DFT results

Rb2NaGaSb2 (space group Ibam, #72) was studied in r2SCAN+rVV10 shifted to the HSE06 gap, where its computed onset above band gap equals 0.32 eV, its onset of direct absorption at 10 per μm equals 2.04 eV, its direct absorption at 589 nm equals 14 per μm and its efficiency of an ideal solar cell 0.5 μm thick by direct absorption equals 23.4 %.
A F atom occupying a Te lattice site in ZnAlSbTe (space group R3m, #160) (in the growth regime where the defect forms most readily) was studied in r2SCAN+rVV10 with HSE06 band edges, where its formation energy with Fermi level in mid gap equals 2.55 eV.